Q: What does r²SCAN+SOC give for a (0 1 0)-oriented Sc4BBrCl4 surface (space group C2/m) (5.3 Å thick layer)?
A: The density of states within about 0.2 eV of the Fermi level is 0.638 states/eV per atom.